ZnCd2HgSe4 in Pmm2, no. 25 | rMS-RPBEl | conventional cell volume (8 atoms) 224.6 Å³
Tl3Bi in P63/mmc | PET-MAD-S 1.6 (machine-learned potential) | conventional cell volume 277.6 Å³ | number of formula units Z 2
L12 LaSn3 in Pm-3m | r2SCAN | conventional cell volume 110.5 Å³ | number of formula units Z 1
Ba2Rh in P63mc, no. 186 | HSE12 | conventional cell volume 264.7 Å³ | number of formula units Z 2
TiMo2Ru in Immm, no. 71 | PBEsol | conventional cell volume (8 atoms) 118.2 Å³
Sc2TaC3 in Immm, no. 71 | r2SCAN | conventional cell volume 143.4 Å³ | number of formula units Z 2 | volume per atom 11.95 Å³
YTaGe in P4/nmm, no. 129 | PBEsol | conventional cell volume (Z = 2) 123.0 Å³
CsGeO6I in P312, no. 149 | LAK | conventional cell volume 152.0 Å³ | number of atoms in the cell 9
Al3MoO6 in R-3 | r2SCAN+U | conventional cell volume (hexagonal axes, 60 atoms) 557.4 Å³
KSr7Ti5V3N16 in P4mm, no. 99 | r2SCAN | conventional cell volume 455.7 Å³ | number of atoms in the cell 32
MoTi3NbN5 in I4mm, no. 107 | LAK | conventional cell volume 204.0 Å³ | number of atoms in the cell 20
CsInSnS4 in P-1, no. 2 | PBE | conventional cell volume 425.3 Å³ | number of formula units Z 2